Computed values

## FeAlGa [Fdd2, No. 43]
B3PW91 results
volume per atom: 13 Å^3/atom

## Ca5Pt4Ag [P4/mmm]
DFT-r2SCAN results
ε″ (interband, 3 eV): 4.4
ε″ (interband, 5 eV): 4.0